{"formula": "Sc3B4", "sg": "Immm", "xc": "r2SCAN", "distance to the convex hull [meV atom⁻¹]": 67, "cohesive energy [eV per atom]": 5.97, "N(EF) [per eV per atom]": 0.41, "unrenormalized Sommerfeld coefficient γ0 [mJ/(mol K²)]": 6.79, "theoretical density [g/cm3]": 3.53}
{"formula": "AgSc2", "sg": "Cmcm", "xc": "r2SCAN", "distance to the convex hull [meV atom⁻¹]": 42, "cohesive energy [eV per atom]": 3.80, "N(EF) [per eV per atom]": 1.20, "unrenormalized Sommerfeld coefficient γ0 [mJ/(mol K²)]": 8.49, "theoretical density [g/cm3]": 5.09}
{"formula": "Ir2AgS4", "sg": "Fd-3m", "xc": "r2SCAN", "distance to the convex hull [meV atom⁻¹]": 20, "cohesive energy [eV per atom]": 4.56, "N(EF) [per eV per atom]": 0.75, "unrenormalized Sommerfeld coefficient γ0 [mJ/(mol K²)]": 12.39, "theoretical density [g/cm3]": 7.94, "spin-orbit-corrected formation energy per atom [eV per atom]": -0.442}
{"formula": "FeIrTe4", "sg": "P21/c", "xc": "r2SCAN", "distance to the convex hull [meV atom⁻¹]": 60, "cohesive energy [eV per atom]": 3.66, "N(EF) [per eV per atom]": 0.14, "unrenormalized Sommerfeld coefficient γ0 [mJ/(mol K²)]": 2.04, "theoretical density [g/cm3]": 9.03, "spin-orbit-corrected formation energy per atom [eV per atom]": -0.170}
{"formula": "Ni3Ge", "sg": "Fm-3m", "xc": "r2SCAN", "distance to the convex hull [meV atom⁻¹]": 77, "cohesive energy [eV per atom]": 4.63, "N(EF) [per eV per atom]": 0.66, "unrenormalized Sommerfeld coefficient γ0 [mJ/(mol K²)]": 6.24, "theoretical density [g/cm3]": 9.32}
{"formula": "Sn2Zn2ScY", "sg": "P6_3/mmc", "xc": "r2SCAN", "distance to the convex hull [meV atom⁻¹]": 30, "cohesive energy [eV per atom]": 3.51, "N(EF) [per eV per atom]": 0.18, "unrenormalized Sommerfeld coefficient γ0 [mJ/(mol K²)]": 2.52, "theoretical density [g/cm3]": 6.38, "spin-orbit-corrected formation energy per atom [eV per atom]": -0.579}
{"formula": "Ta6W5Al", "sg": "Immm", "xc": "r2SCAN", "distance to the convex hull [meV atom⁻¹]": 36, "cohesive energy [eV per atom]": 7.72, "N(EF) [per eV per atom]": 0.63, "unrenormalized Sommerfeld coefficient γ0 [mJ/(mol K²)]": 17.6, "theoretical density [g/cm3]": 16.73, "spin-orbit-corrected formation energy per atom [eV per atom]": -0.125}
{"formula": "Bi2Rh3S2", "sg": "I2_13", "xc": "r2SCAN", "distance to the convex hull [meV atom⁻¹]": 24, "cohesive energy [eV per atom]": 4.24, "N(EF) [per eV per atom]": 0.57, "unrenormalized Sommerfeld coefficient γ0 [mJ/(mol K²)]": 9.38, "theoretical density [g/cm3]": 9.33, "spin-orbit-corrected formation energy per atom [eV per atom]": -0.358}
{"formula": "KAg3Br6", "sg": "Cmmm", "xc": "r2SCAN+rVV10", "distance to the convex hull [meV atom⁻¹]": 39, "cohesive energy [eV per atom]": 2.59, "N(EF) [per eV per atom]": 0.31, "unrenormalized Sommerfeld coefficient γ0 [mJ/(mol K²)]": 7.3, "theoretical density [g/cm3]": 4.79}
{"formula": "ZnNi2Sr2", "sg": "C2/c", "xc": "r2SCAN", "distance to the convex hull [meV atom⁻¹]": 83, "cohesive energy [eV per atom]": 2.93, "N(EF) [per eV per atom]": 0.49, "unrenormalized Sommerfeld coefficient γ0 [mJ/(mol K²)]": 5.75, "theoretical density [g/cm3]": 5.29}
{"formula": "YbBe13", "sg": "Fm-3c", "xc": "r2SCAN", "distance to the convex hull [meV atom⁻¹]": 0.0, "cohesive energy [eV per atom]": 3.84, "N(EF) [per eV per atom]": 0.19, "unrenormalized Sommerfeld coefficient γ0 [mJ/(mol K²)]": 6.4, "theoretical density [g/cm3]": 3.68, "spin-orbit-corrected formation energy per atom [eV per atom]": -0.170, "experiment": "density 3.651 g/cm³ (X-ray density)"}
{"formula": "IrCoTa", "sg": "P6_3/mmc", "xc": "r2SCAN", "distance to the convex hull [meV atom⁻¹]": 1, "cohesive energy [eV per atom]": 7.04, "N(EF) [per eV per atom]": 0.58, "unrenormalized Sommerfeld coefficient γ0 [mJ/(mol K²)]": 4.11, "theoretical density [g/cm3]": 17.21, "spin-orbit-corrected formation energy per atom [eV per atom]": -0.444}